Simulation summary

YScBN<sub>3</sub> (P3m1) by DFT (r2SCAN) → harmonic mean of the directional hole effective masses 0.414 m_0
BaPbTi<sub>2</sub>O<sub>6</sub> (P4/mmm) by TASK (remark: doubtful) → harmonic mean of the directional hole effective masses 1.472 m_0